When Sn<sub>3</sub>Pb<sub>3</sub>S<sub>4</sub>Se<sub>2</sub> in P3m1 is calculated with N12, the cell volume (Z = 1) is 313.8 Å³ and the volume per atom is 26.15 Å³.

We ran MACE-MPA-0 (machine-learned potential) on LaFeSc2O6 in I-42m (remark: not the ground state) and found that its conventional cell volume (20 atoms) is 248.8 Å³ and its volume per atom is 12.44 Å³.

When Ti<sub>3</sub>TaSi<sub>4</sub> in Pmmm is calculated with PBE, the volume of the unit cell is 120.3 Å³, the number of formula units Z is 1 and the volume per atom is 15.04 Å³.

When Sc2TcO5 in C2/m is calculated with r2SCAN, the unit cell volume (32 atoms) is 374.7 Å³.

We ran rev-vdW-DF2 on V<sub>4</sub>SeTe<sub>7</sub> in P3m1 and found that its unit cell volume is 293.5 Å³ and its number of formula units Z is 1.

When Al<sub>2</sub>OsB<sub>2</sub> in P4/mbm is calculated with PET-OMat-S (machine-learned potential), the volume of the conventional unit cell is 105.4 Å³ and the number of atoms in the cell is 10.

We ran PBEsol on SrBa in P4/mmm and found that its unit cell volume (2 atoms) is 112.1 Å³.

When hexagonal diamond silicon is calculated with Tersoff (force field), the unit cell volume is 80.14 Å³, the number of atoms in the cell is 4 and the volume per atom is 20.04 Å³.

We ran Stillinger-Weber (force field) on HgCd<sub>3</sub>Te<sub>4</sub> in P-43m and found that its unit-cell volume is 271.3 Å³, its number of formula units Z is 1 and its volume per atom is 33.91 Å³.

When NiTiP<sub>2</sub>O<sub>8</sub> in R3 is calculated with r2SCAN+U, the volume of the unit cell (hexagonal axes) is 1287 Å³ and the number of formula units Z is 9.

When Sn2Ge3Si3 in Cm is calculated with HSE06, the conventional cell volume (16 atoms) is 391.4 Å³ and the volume per atom is 24.46 Å³.

When TiWO<sub>4</sub> in Cmmm is calculated with PET-MAD-S 1.6 (machine-learned potential), the unit cell volume is 129.4 Å³ and the number of atoms in the cell is 12.

When PbHfO3 in Ima2 is calculated with PBEsol, the unit cell volume is 300.7 Å³ and the number of atoms in the cell is 20.

We ran LDA on MgPd2Cu in Fm-3m and found that its cell volume V is 217.4 Å³ and its number of formula units Z is 4.

When InU in P4/mmm is calculated with r2SCAN, the cell volume V is 45.30 Å³ and the number of atoms in the cell is 2.

When BaLi3 in Fm-3m is calculated with PBEsol, the cell volume V is 523.8 Å³ and the number of formula units Z is 4.

When Fe<sub>2</sub>Sr<sub>3</sub>O<sub>7</sub> in Cmcm is calculated with r2SCAN, the unit-cell volume (Z = 4) is 589.9 Å³ and the volume per atom is 12.29 Å³.

When AlMgLaSiN<sub>4</sub> in I-4 is calculated with r2SCAN, the conventional cell volume is 196.0 Å³, the number of formula units Z is 2 and the volume per atom is 12.25 Å³.

When NaSr2IrO6 in P21/c is calculated with r2SCAN, the unit cell volume (Z = 2) is 268.4 Å³.

We ran rMS-RPBEl on MnPd2In in Fm-3m and found that its cell volume V is 259.4 Å³, its number of formula units Z is 4 and its volume per atom is 16.21 Å³.

When TiSrO<sub>2</sub> in I4/mmm is calculated with r2SCAN+U, the cell volume is 477.1 Å³ and the number of formula units Z is 8.

We ran HSE06 on SnPbSr<sub>2</sub>O in P4/mmm and found that its cell volume is 131.6 Å³, its number of formula units Z is 1 and its volume per atom is 26.31 Å³.

When MnTbSi in P4/nmm is calculated with r2SCAN, the unit cell volume (Z = 2) is 116.3 Å³.

When BaLaCoRuO6 in P-1 is calculated with r2SCAN+U, the unit cell volume (Z = 2) is 262.6 Å³.